Simulation summary

We ran HSE06+D3 on triclinic C18H4Cl4N4S4 (P-1) and found that its unit cell volume is 483.4 Å³ and its number of formula units Z is 1.
We ran PET-OMat-S (machine-learned potential) on hexagonal LaIr3Ge2 (P6/mmm) and found that its unit cell volume is 108.1 Å³ and its number of atoms in the cell is 6.
We ran MACE-MPA-0 (machine-learned potential) on orthorhombic YScB4 (Immm) and found that its unit cell volume is 131.0 Å³ and its number of formula units Z is 2.
We ran PBEsol on hexagonal U3NbSb5 (P6_3/mcm) and found that its conventional cell volume is 421.0 Å³ and its number of atoms in the cell is 18.
When tetragonal MoCuSi2 (P4/nmm) is calculated with r²SCAN, the conventional cell volume (Z = 2) is 106.8 Å³.
When HfTa2TiN2 (Pm) is calculated with PBEsol, the volume of the conventional unit cell (6 atoms) is 79.32 Å³ and the volume per atom is 13.22 Å³.
When hexagonal Ta2NbN3 (P-62c) is calculated with PBE, the volume of the conventional unit cell (12 atoms) is 138.4 Å³.
We ran r2SCAN+rVV10 on NaInS2 (I41/amd) and found that its volume of the unit cell (16 atoms) is 329.8 Å³.
We ran vdW-DF2 on tetragonal MoZn2Ga (P4/mmm) and found that its conventional cell volume (Z = 1) is 64.21 Å³.
We ran r²SCAN on monoclinic Cs2KOF (C2/m) and found that its volume of the conventional unit cell is 566.2 Å³ and its number of atoms in the cell is 20.
When orthorhombic Nb12RhSn3 (Pmmm) is calculated with r²SCAN, the unit cell volume is 291.5 Å³ and the number of formula units Z is 1.
When cubic Co2Si (Fm-3m) is calculated with PBEsol, the conventional cell volume (12 atoms) is 141.0 Å³.